Computed values

r2SCAN Berry phase and orbital centroids gives hBN with C on B(0,-1) B(0,0) N(0,-1) N(0,1) at (+1, +1)% strain a linear Stark shift dipole moment of 21.5 D.